Simulation summary

Calculations on Ba4Sr2Pd (C2/m) with r²SCAN yield a single-crystal elastic constant C44 of 7.4 GPa, a single-crystal elastic constant C55 of 8.1 GPa, a single-crystal elastic constant C66 of 3.6 GPa, a single-crystal elastic constant C15 of 0.1 GPa, a single-crystal elastic constant C25 of 0.4 GPa and a single-crystal elastic constant C35 of 2.0 GPa.